Simulation summary

Task: estimate the r²SCAN+rVV10 result for RbBeSnBr5 (C2/c).
Answer: ΔEf -1.21 eV atom⁻¹

Q: What does PET-MAD-S 1.6 (machine-learned potential) give for Ag₃Au₂Sc₂ (C2/m)?
A: The ΔEf is -0.45 eV atom⁻¹.